Calculated properties

DFT-r2SCAN gives tantalum platinum carbide (Ta4Pt2C) (space group Fd-3m) a mean Bader basin volume V_Bader of Ta of 13.9 Å³, a mean Bader basin volume V_Bader of Pt of 20.5 Å³ and a mean Bader basin volume V_Bader of C of 11.7 Å³.
DFT-r2SCAN gives praseodymium chromium boride (PrCr2B6) (space group Immm) a mean Bader basin volume V_Bader of Pr of 16.9 Å³, a mean Bader basin volume V_Bader of Cr of 8.8 Å³ and a mean Bader basin volume V_Bader of B of 8.7 Å³.
DFT-r2SCAN predicts that MgZr3Ir4 (space group R-3m) has a mean Bader basin volume V_Bader of Mg of 5.4 Å³, a mean Bader basin volume V_Bader of Zr of 12.2 Å³ and a mean Bader basin volume V_Bader of Ir of 24.2 Å³.
r2SCAN+rVV10 predicts that La6Ag2ON (space group P21/c) has a mean Bader basin volume V_Bader of La of 25.8 Å³, a mean Bader basin volume V_Bader of Ag of 36.0 Å³, a mean Bader basin volume V_Bader of O of 13.7 Å³ and a mean Bader basin volume V_Bader of N of 15.1 Å³.
DFT-r2SCAN gives Zr2TeSe2 (space group C2/c) a mean Bader basin volume V_Bader of Zr of 14.8 Å³, a mean Bader basin volume V_Bader of Te of 36.0 Å³ and a mean Bader basin volume V_Bader of Se of 29.3 Å³.
r2SCAN+rVV10 predicts that Ge2SiAs3 (space group C2/m) has a mean Bader basin volume V_Bader of Ge of 19.6 Å³, a mean Bader basin volume V_Bader of Si of 15.2 Å³ and a mean Bader basin volume V_Bader of As of 28.7 Å³.
DFT-r2SCAN predicts that lithium bismuth sulfide (Li3Bi7S12) (space group C2/m) has a mean Bader basin volume V_Bader of Li of 4.0 Å³, a mean Bader basin volume V_Bader of Bi of 22.4 Å³ and a mean Bader basin volume V_Bader of S of 29.8 Å³.
r2SCAN+rVV10 predicts that Sr2ScGeSe5 (space group Cmc21) has a mean Bader basin volume V_Bader of Sr of 19.4 Å³, a mean Bader basin volume V_Bader of Sc of 11.4 Å³, a mean Bader basin volume V_Bader of Ge of 16.4 Å³ and a mean Bader basin volume V_Bader of Se of 33.6 Å³.
r2SCAN+U predicts that NiMn2Fe3(PO4)6 (space group P1) has a mean Bader basin volume V_Bader of Ni of 8.0 Å³, a mean Bader basin volume V_Bader of Mn of 9.2 Å³, a mean Bader basin volume V_Bader of Fe of 7.6 Å³, a mean Bader basin volume V_Bader of P of 2.8 Å³ and a mean Bader basin volume V_Bader of O of 14.9 Å³.
DFT-r2SCAN predicts that lanthanum nickel phosphide (La2Ni12P5) (space group P21/m) has a mean Bader basin volume V_Bader of La of 19.5 Å³, a mean Bader basin volume V_Bader of Ni of 11.4 Å³ and a mean Bader basin volume V_Bader of P of 14.6 Å³.
DFT-r2SCAN gives sodium calcium lead fluoride (Na2CaPbF8) (space group Pmmm) a mean Bader basin volume V_Bader of Na of 8.1 Å³, a mean Bader basin volume V_Bader of Ca of 11.6 Å³, a mean Bader basin volume V_Bader of Pb of 12.4 Å³ and a mean Bader basin volume V_Bader of F of 14.5 Å³.
r2SCAN+rVV10 gives cesium actinium mercury telluride (CsAcHgTe3) (space group Cmcm) a mean Bader basin volume V_Bader of Cs of 39.9 Å³, a mean Bader basin volume V_Bader of Hg of 28.3 Å³, a mean Bader basin volume V_Bader of Ac of 26.9 Å³ and a mean Bader basin volume V_Bader of Te of 49.7 Å³.